crystal  symmetry  functional  remark  result
Mn2InTaO6  R3  HSE06 hybrid DFT  -  magnetic moment 0.00 μB/formula unit
MnZrBa₂O₆  P4/mmm  HSE06 hybrid DFT  not the ground state  total magnetic moment per formula unit 3.0 μB
Pd₃RhFe₂  Cmmm  r2SCAN meta-GGA  -  net moment per formula unit 8.77 μB
L21 InTiPd₂  -  DFT (PBE)  -  magnetic moment per formula unit 0.00 μB
Hf3AlN  Cmcm  r2SCAN meta-GGA  -  total magnetic moment per formula unit 0.00 μB
NiCo₂Fe  P4/mmm  DFT (PBEsol)  -  net magnetic moment 6.33 μB/formula unit
NiPdMnFe  Pmmm  PW91  another spin order may be lower  total spin moment 7.31 μB/formula unit
V5Si3  P63/mcm  DFT (PBE)  -  net moment per formula unit 0.81 μB
TiBiFe2O6  R3  DFT-LDA  not the ground state  magnetic moment 8.99 μB per formula unit
uranium diarsenide  P4/nmm  AM05  in its own antiferromagnetic order  magnetic moment 0.00 μB per formula unit
Cs2LiVO4  F-43m  DFT (PBE)  -  magnetic moment 0.00 μB per formula unit
Sn₂Mn₂MgO₅  Cm  r2SCAN meta-GGA  not the ground state  net magnetic moment 10.00 μB per formula unit